DFT results

When BrCl<sub>7</sub>V<sub>3</sub> (Cm, no. 8) is calculated with r²SCAN+U+rVV10 shifted to the HSE06 gap, the zero-frequency electronic refractive index is 2.44, the optical dielectric constant is 5.94, the refractive index at a wavelength of 589 nm is 1.77, the zero-frequency electronic birefringence Δn(0) is 0.806, the birefringence (λ = 589 nm) is 0.434 and the optical absorption edge at 1 μm⁻¹ (direct transitions only) is 1.09 eV.
We ran DFT (r2SCAN) on La2Cu4GaGe3 (P-4m2) and found that its modulus of elasticity in shear is 54.6 GPa, its tensile modulus is 139 GPa, its Poisson ratio is 0.27, its mass per unit volume is 7.54 g/cm³, its modulus of hydrostatic compression is 101 GPa and its universal elastic anisotropy index is 0.46.
We ran hybrid DFT (HSE06) on Ba3InO (Pm-3m) (+1% biaxial strain in the (001) plane) and found that its computed E<sub>gap</sub> is 0.0 eV.
We ran DFT (r2SCAN) on LaNiZn3 (Cmcm) and found that its Bader volume averaged over La sites is 22.4 Å^3, its Bader volume averaged over Ni sites is 17.6 Å^3 and its Bader volume averaged over Zn sites is 16.9 Å^3.
We ran DFT (r2SCAN) on BO<sub>6</sub>Sc<sub>3</sub> (Cmc2<sub>1</sub>, no. 36) and found that its energy separation ΔE to the next valence band is 0.10 eV.
We ran DFT (r2SCAN) on Ca<sub>2</sub>InRh<sub>5</sub>Si<sub>2</sub> (P4/mbm, no. 127) and found that its avg. Bader charge (Ca) is 1.36 e, its avg. Bader charge (Rh) is -0.95 e, its avg. Bader charge (In) is 0.42 e and its avg. Bader charge (Si) is 0.80 e.
We ran r²SCAN+rVV10 with HSE06 band edges on nitrogen incorporated on the sulfur sublattice in AgLaSSe<sub>2</sub>Sr (Cmcm, no. 63) (remark: further charges may be stable) and found that its number of unpaired electrons in the 0 charge state is 1 and its number of unpaired electrons in the -1 charge state is 0.00.
We ran SevenNet-0+D3(BJ) (machine-learned potential) on Al<sub>4</sub>GeO<sub>10</sub>Sn (Amm2, no. 38) and found that its lowest zone-center optical phonon frequency (negative if imaginary) is 128.4 cm-1.
We ran DFT (r2SCAN) on N<sub>4</sub>ScTi<sub>2</sub>Zr (P2/m, no. 10) and found that its Zr quadrupolar coupling constant C<sub>Q</sub> (absolute value) is 3.40 MHz and its highest nuclear quadrupole resonance frequency of zirconium is 0.949 MHz.
When AgGe<sub>4</sub>Sr<sub>2</sub>Zn<sub>3</sub> (P-4m2, no. 115) is calculated with DFT (r2SCAN), the perceptual lightness L* is 73, the CIELAB a* is 2, the CIELAB b* is -4 and the chroma C* is 5.
We ran r²SCAN+U on Br<sub>2</sub>Ni<sub>5</sub>O<sub>12</sub>Se<sub>4</sub> (P-1, no. 2) and found that its electron DOS effective mass is 8.0 m0, its conduction band effective density of states N<sub>c</sub> at 300 K is 5.7e+20 cm⁻³, its energy distance to the next-lowest conduction band with the same spin orientation is 0.03 eV, its effective mass of a hole (m*<sub>h</sub>) is 5.1 m0, its m<sub>h</sub>* (DOS) is 5.4 m0 and its valence band effective density of states N<sub>v</sub> at 300 K is 3.1e+20 cm⁻³.
When CsNaSn2Sb2 (P3m1) (temperature: 300, mass of: Cs, mass: 39.1) is calculated with Boltzmann equation in r²SCAN+rVV10, with Cs's mass set to 39.1, the r2SCAN Boltzmann-transport lattice thermal conductivity κ<sub>lat</sub> at 300 K, averaged over x, y and z, with the mass of one element artificially changed is 1.18 W/m-K, the largest eigenvalue of κ<sub>lat</sub> (r2SCAN, phonon BTE, T = 300 K, one element's mass altered) is 1.38 W/m-K, the κ<sub>lat</sub> along the lowest-conductivity axis (T = 300 K, BTE, r²SCAN, mass of one atomic species changed) is 0.79 W/m-K, the ratio of κ<sub>ph</sub> along the most conductive direction to that along the least conductive at 300 K with one element assigned a different mass (Boltzmann transport, r²SCAN meta-GGA) is 1.74, the isotopically pure average lattice thermal conductivity at 300 K (r2SCAN, BTE, one element's mass changed) is 1.19 W/m-K and the mean phonon Γ/ω at 300 K (r2SCAN BTE, atomic mass of one species altered) is 4.36 %.
We ran r²SCAN+rVV10 on melt-quenched amorphous Ta<sub>0.62</sub>La<sub>0.38</sub>O<sub>2.12</sub> (remark: a learned potential made the glass) and found that its 300 K min. thermal conductivity (Cahill-Pohl) is 0.74 W/m-K, its high-temperature minimum thermal conductivity (Cahill model) is 0.80 W/m-K, its longitudinal sound velocity v<sub>l</sub> is 4.15 km s⁻¹ and its transverse sound velocity is 2.13 km s⁻¹.
When TlVSbI6 (P312) is calculated with hybrid DFT (HSE06), the max abs(m) in V atomic spheres is 2.69 μB.
When the (10-12) AgBaP surface (P6<sub>3</sub>/mmc, no. 194) (outermost layer AgP, subsurface 2 Ba, from the bulk band edges) is calculated with r²SCAN+rVV10, the surface electron affinity is 2.5 eV.
We ran OFR2 on LaAuSn (P63/mmc) and found that its formation energy from the elements is -0.9 eV/atom.